formula	symmetry	case	functional	O vacancy formation energy with RPA correction [eV]
rhombohedral iridium trioxide (IrO<sub>3</sub>)	R-3c	neutral missing O atom	r2SCAN with the RPA's correction	2.08